{"formula": "MnSr2SiF2", "sg": "P6_3/mmc", "xc": "DFT-r2SCAN", "unit cell volume [Å³]": 251.0, "number of formula units Z": 2, "volume per atom [Å³]": 20.92}
{"formula": "Bi3O2SeSCl", "sg": "I4mm", "xc": "DFT-r2SCAN", "unit cell volume (16 atoms) [Å³]": 348.2}
{"formula": "FeCaO2Cl", "sg": "C2/m", "xc": "CHGNet 0.3.0 (machine-learned potential)", "unit cell volume [Å³]": 338.3, "number of formula units Z": 4}
{"formula": "D022 Al3Ta", "xc": "DFT-PBE", "unit cell volume [Å³]": 127.8, "number of atoms in the cell": 8}
{"formula": "ordered HgSe0.8S0.2", "sg": "R3m", "xc": "r²SCAN+rVV10", "unit cell volume (hexagonal axes, 30 atoms) [Å³]": 849.0}
{"formula": "MgCs2Te2", "sg": "Ibam", "xc": "r²SCAN+rVV10", "unit cell volume (Z = 4) [Å³]": 884.2, "volume per atom [Å³]": 44.21}
{"formula": "NbHf4C3N2", "sg": "Imm2", "xc": "PET-OMAD-S (machine-learned potential)", "unit cell volume (20 atoms) [Å³]": 233.3}
{"formula": "Ag5Pt3", "sg": "Pm", "xc": "DFT-PBEsol", "unit cell volume (8 atoms) [Å³]": 127.2}
{"formula": "Al2InNAs2", "sg": "P3m1", "xc": "DFT-PBEsol", "unit cell volume (Z = 2) [Å³]": 238.9}
{"formula": "Pb3Sr2BaS6", "sg": "C2/m", "xc": "MACE-MPA-0+D3(BJ) (machine-learned potential)", "unit cell volume (Z = 2) [Å³]": 659.0}
{"formula": "LaTeCl", "sg": "Pmmn", "xc": "rVV10", "unit cell volume (Z = 2) [Å³]": 225.0, "volume per atom [Å³]": 37.49}
{"formula": "CuAg2SiSe4", "sg": "I-42m", "xc": "SevenNet-0 (machine-learned potential)", "unit cell volume [Å³]": 389.6, "number of formula units Z": 2}
{"formula": "LaRbSe2", "sg": "R-3m", "xc": "r²SCAN+rVV10", "unit cell volume (hexagonal axes) [Å³]": 404.9, "number of formula units Z": 3}
{"formula": "ZnScMg", "sg": "P-62m", "xc": "PET-OMat-S (machine-learned potential)", "unit cell volume [Å³]": 179.5, "number of atoms in the cell": 9}
{"formula": "IrHo", "sg": "Pm-3m", "xc": "SCAN", "unit cell volume (Z = 1) [Å³]": 38.04}
{"formula": "InZr4C2Se", "sg": "P-6m2", "xc": "DFT (LDA)", "unit cell volume [Å³]": 133.4, "number of formula units Z": 1}